## LiGaI3 (space group P21/m)
r²SCAN+rVV10 results
per-axis rms displacement of Li atoms from equilibrium at 0 K: 0.125 Å
per-axis rms displacement of Ga atoms from equilibrium at 0 K: 0.049 Å
per-axis rms displacement of I atoms from equilibrium at 0 K: 0.049 Å

## Sr₃Ge₂N₂ (space group P2₁/m), electron carriers
r²SCAN + SOC results
remark: The undoped crystal's own electrons and holes change the coefficient by 10 μV/K or more up to 10²¹ per cm³ at 300 K, up to 10²¹ at 600 K and up to 10²¹ at 900 K, and the second set's often at heavier doping and lower temperature too. Those values hang on the overlap, and on giving electrons and holes the same relaxation time. r2SCAN can close a real gap. HSE06 gives these bands no gap
thermopower at 600 K for a doping level of 1e+18 cm⁻³: -7 μV K⁻¹
thermopower at 600 K for a doping level of 1e+19 cm⁻³: -7 μV K⁻¹
thermopower at 600 K for a doping level of 1e+20 cm⁻³: -7 μV K⁻¹
thermopower at 600 K for a doping level of 1e+21 cm⁻³: -4 μV K⁻¹

## Ta₂O₅ (space group P6₃/mmc)
derived from HSE06, and from the study of self-trapping (r²SCAN, with the carrier's self-interaction removed), with any spin-orbit correction results
calculated Eg (incl. any SOC shift) − small electron polaron level depth: 3.58 eV

## CuAuInSn₂ (space group P3m1)
hybrid DFT (HSE06) results
ΔHf: 0.03 eV/atom

## NaNiCr(PO₄)₂ (space group Cm)
r²SCAN+U results
bulk modulus K: 99 GPa

## CaHfRuO6 (space group P-31c)
DFT (r2SCAN) results
Ca-site Vzz: -0.31 ×10²¹ V/m²
EFG asymmetry parameter η at the Ca site: 0.00
modulus of the calcium nuclear quadrupole coupling e²Qq/h: 0.310 MHz
highest-frequency Ca NQR line: 0.066 MHz
Hf-site Vzz: 12.4 ×10²¹ V/m²
EFG asymmetry parameter η at the Hf site: 0.00

## Rb₄Re₆S₁₃ (space group C2/c)
r²SCAN+rVV10 shifted to the HSE06 gap results
calculated blueshift of the absorption onset from the bandgap: 0.20 eV
absorption threshold for vertical transitions at α = 10 μm⁻¹: 2.87 eV
direct contribution to the absorption coefficient at 589 nm: 0.00 per μm
ideal solar cell efficiency for a 0.5 μm thick absorber with direct absorption only: 13.7 %

## C₅H₁₁IN₂OS (space group P-1)
r²SCAN + SOC results
spin-orbit-induced spin splitting in the valence band: 0.00 meV
k-linear spin-splitting coefficient of the valence band: 0.00 eV Å
spin-orbit-induced spin splitting in the conduction band: 0.00 meV
CB spin-splitting coefficient α: 0.00 eV Å

## MoPt₄ (space group I4/mmm)
DFT (PBEsol) results
V/N: 15.0 A^3/atom

## Ba₃Ir₂O₉ (space group R-3c), (11-20) facet
DFT (r2SCAN) results
surface energy: 0.64 J/m2

## Mg₂Sn₂As₃P (space group C2), antisite As on the P sublattice, in the growth limit that most favours this defect
r²SCAN+rVV10 with HSE06 band edges results
ΔEf(q = 0) with the Fermi energy at the VBM: 0.00 eV

## KNaCe₂Br₈ (space group P2/m)
hybrid DFT (HSE06) results
calculated direct band gap: 4.66 eV

## RbK₂Cu₂Cl₇ (space group I4/mmm)
r²SCAN+rVV10 results
magnetic moment per atom: 0.00 μ_B/atom

## Bi8As8O23 (space group P1)
r²SCAN+rVV10 results
magnetic moment per atom: 0.00 μ_B/atom

## Cu₅Si (space group C2/m)
DFT (r2SCAN) results
lattice parameter a: 8.006 Å
unit-cell edge length b: 3.663 Å
c lattice constant: 5.032 Å
ρ: 8.264 g cm⁻³
avg. NN distance rNN: 2.484 Å
β (conventional cell): 109.7 deg
measured: Cu5Si (cubic, P4332): density = 7.9 g/cm³

## HfZrN₂O (space group I4mm), pressurized to 6 GPa
DFT (PBEsol) results
lowest zone-center optical phonon frequency (negative if imaginary): 139.3 cm^-1